DFT results

CaMgCo$_2$Ge$_2$ [P$\bar{3}$m1, trigonal] was studied in r2SCAN, where its states at the Fermi level per eV per atom of its element (Ca 3d) equals 0.25, its states at the Fermi level per eV per atom of its element (Co 3d) equals 0.84, its states at the Fermi level per eV per atom of its element (Ge 4s) equals 0.025 and its states at the Fermi level per eV per atom of its element (Ge 4p) equals 0.31.
Within r2SCAN, VPd$_3$Au$_2$ [Cmmm, orthorhombic] is found to have a states at the Fermi level per eV per atom of its element (V 3d) of 1.31, a states at the Fermi level per eV per atom of its element (Pd 4d) of 0.31 and a states at the Fermi level per eV per atom of its element (Au 5d) of 0.13.
Within r2SCAN, La2Ga5Al3 [Ibam] is found to have a states at the Fermi level per eV per atom of its element (La 5d) of 0.53, a states at the Fermi level per eV per atom of its element (La 4f) of 0.14, a states at the Fermi level per eV per atom of its element (Ga 4s) of 0.071, a states at the Fermi level per eV per atom of its element (Ga 4p) of 0.18 and a states at the Fermi level per eV per atom of its element (Al 3p) of 0.17.
La$_2$NiGa$_7$ [I4$_1$md, tetragonal] was studied in r2SCAN, where its states at the Fermi level per eV per atom of its element (La 5d) equals 0.29, its states at the Fermi level per eV per atom of its element (La 4f) equals 0.079, its states at the Fermi level per eV per atom of its element (Ni 3d) equals 0.36, its states at the Fermi level per eV per atom of its element (Ga 4s) equals 0.039 and its states at the Fermi level per eV per atom of its element (Ga 4p) equals 0.14.